First-principles data

Q: What does r²SCAN+rVV10 give for C18H14N2O4 in P-1?
A: The me* is 16.00 m_0.

Q: What does DFT-r2SCAN give for orthorhombic Cs9AuO in Cmmm?
A: The maximum local moment m_max is 0.06 Bohr magnetons, the μ0M is 0.00 T and the modulus of the electron spin polarization P(EF) is 0.00 %.